DFT results

Compound; Symmetry; Functional; Result
Hf₂MgS₄; C2/m; PET-OMat-S (machine-learned potential); "unit cell volume (14 atoms) 277.6 Å³; volume per atom 19.83 Å³"
Sc₄As₂Se₃; C2/m; r2SCAN; unit-cell volume (18 atoms) 419.3 Å³
NbTi2VSi4; Pmmm; PBE; "conventional cell volume 117.6 Å³; number of atoms in the cell 8"
ZrHfBa₂P₄; P4mm; PBEsol; "unit cell volume 220.4 Å³; number of formula units Z 1"
PbZrSn₂O₆; P4mm; HSE06; cell volume V (Z = 1) 140.5 Å³
W₃TeSe₂S₃; P2₁; r2SCAN+rVV10; "volume of the conventional unit cell (18 atoms) 368.6 Å³; volume per atom 20.48 Å³"
In₂Pt₉Rh; P4/mmm; r2SCAN; cell volume (12 atoms) 189.5 Å³
Li₂Ba₂SbBi; P-6m2; r2SCAN; volume of the conventional unit cell (Z = 1) 196.8 Å³
Ti2Fe3Sb; P-3m1; r2SCAN; "unit cell volume 85.62 Å³; number of formula units Z 1"
TiHfRbN₃; Cmcm; r2SCAN; "cell volume V 344.2 Å³; number of formula units Z 4"
AlGa₃As₄; R3m; PET-OMAD-S (machine-learned potential); "unit-cell volume (hexagonal axes) 546.5 Å³; number of formula units Z 3"
SnTaSe₄; P-3m1; PBE+D3(BJ); "volume of the unit cell 140.0 Å³; number of formula units Z 1"
CdI2-type tin diselenide; -; PBE+D3(BJ); unit cell volume (Z = 1) 76.40 Å³
cubic perovskite NbSrO₃; Pm-3m; CHGNet 0.3.0 (machine-learned potential); "volume of the unit cell 68.29 Å³; number of formula units Z 1"
MoTi₂Ge₂; P4/mbm; PET-OMAD-S (machine-learned potential); "conventional cell volume 152.0 Å³; number of formula units Z 2"
InAuPd₅Sb; Amm2; r2SCAN; cell volume V (16 atoms) 264.2 Å³
TiZrHfN₃; P3₁12; r2SCAN; "volume of the unit cell 201.1 Å³; number of atoms in the cell 18"
ZrHf₅C₄N₂; C2/m; BEEF-vdW; "unit cell volume 297.4 Å³; number of formula units Z 2"
IrSbTe; Pca2₁; MACE-MPA-0 (machine-learned potential); cell volume V (12 atoms) 271.7 Å³
PtH; F-43m; r2SCAN; "volume of the conventional unit cell 77.76 Å³; number of formula units Z 4"
InNb₃; P4/mmm; LDA; unit cell volume (4 atoms) 72.02 Å³
AlY₂BN₄; Cm; PET-OMAD-S (machine-learned potential); "cell volume V 206.7 Å³; number of atoms in the cell 16; volume per atom 12.92 Å³"
Co₉SmSi₂; I4₁/amd; PBE; unit cell volume (48 atoms) 589.9 Å³
In₂AgNi₂Pd₃; R3m; BEEF-vdW; "conventional cell volume (hexagonal axes) 388.9 Å³; number of formula units Z 3; volume per atom 16.20 Å³"
Hf2CTe; R3m; PBEsol; "volume of the unit cell (hexagonal axes) 204.6 Å³; number of formula units Z 3"
sodium manganese trichloride; R-3; HISS; "conventional cell volume (hexagonal axes, Z = 6) 707.4 Å³; volume per atom 23.58 Å³"
SrPt5Ga3; Cmcm; r2SCAN; "unit cell volume 667.1 Å³; number of atoms in the cell 36"
La2RhCuC; P4/mmm; PBEsol; "cell volume V 104.9 Å³; number of atoms in the cell 5; volume per atom 20.99 Å³"
cubic rubidium sulfide; -; PET-OMat-S (machine-learned potential); volume of the unit cell (12 atoms) 481.0 Å³
FeCo2Pd; P4/mmm; PBEsol; "volume of the unit cell 47.59 Å³; number of formula units Z 1; volume per atom 11.90 Å³"
TlLaS2; R-3m; HSEsol; conventional cell volume (hexagonal axes, 12 atoms) 339.8 Å³
Al₂AsSb; P-4m2; revPBE; "cell volume 108.7 Å³; number of atoms in the cell 4"